First-principles data

r2SCAN meta-GGA predicts that melt-quenched amorphous Co0.75B0.2Ni0.05 (remark: a learned potential made the glass; this method failed its lab check) has a vibrational thermal conductivity at 300 K of 0.95 W/(m K).
r2SCAN meta-GGA gives melt-quenched amorphous Fe0.39Co0.31B0.2Ta0.1 (remark: a learned potential made the glass; this method failed its lab check) a vibrational thermal conductivity at 300 K of 0.69 W/(m K).